Simulation summary

With MACE-MPA-0 (machine-learned potential), we obtain for AlYSc₂N₄ [P4mm, #99] a volume of the unit cell of 95.25 Å³, a number of formula units Z of 1 and a volume per atom of 11.91 Å³.
With SevenNet-0+D3(BJ) (machine-learned potential), we obtain for ScAl6GaN8 [P3m1] a volume of the unit cell of 175.7 Å³ and a number of formula units Z of 1.
Calculations on RhFe₃ [Fm-3m, #225] with DFT (PBEsol) yield a volume of the unit cell (16 atoms) of 194.4 Å³ and a volume per atom of 12.15 Å³.
With r2SCAN meta-GGA, we obtain for Sc₆AuO₁₂ [R-3, #148] a volume of the unit cell (hexagonal axes, Z = 3) of 644.7 Å³.
With HSE06 hybrid DFT, we obtain for BaPtCu4 [P-6m2] a volume of the unit cell (Z = 1) of 106.3 Å³.
Calculations on NbTa₅N₆ [P-6, #174] with PET-OMAD-S (machine-learned potential) yield a volume of the unit cell of 135.1 Å³ and a number of formula units Z of 1.
With DFT (PBEsol), we obtain for SnSi₃Ge₃C [Cm, #8] a volume of the unit cell of 309.9 Å³ and a number of atoms in the cell of 16.
Calculations on VAu4 [C2/m] with HSE06 hybrid DFT yield a volume of the unit cell (Z = 2) of 172.3 Å³.
Calculations on AlBN₂ [P3m1, #156] with MACE-MPA-0 (machine-learned potential) yield a volume of the unit cell of 33.14 Å³ and a number of atoms in the cell of 4.
With PBE+U, we obtain for Eu2FeAl8 [P4/mmm] a volume of the unit cell of 211.3 Å³ and a number of formula units Z of 1.
With MACE-MPA-0 (machine-learned potential), we obtain for RuMgO₃ [R-3, #148] (remark: doubtful: it relaxed to a cell whose proportions differ from the given one's by over 8%) a volume of the unit cell (hexagonal axes, Z = 6) of 325.4 Å³.
With SevenNet-0 (machine-learned potential), we obtain for Ni₂AsBr [P-6m2, #187] (remark: doubtful: it relaxed to a cell whose proportions differ from the given one's by over 8%) a volume of the unit cell of 67.31 Å³ and a number of formula units Z of 1.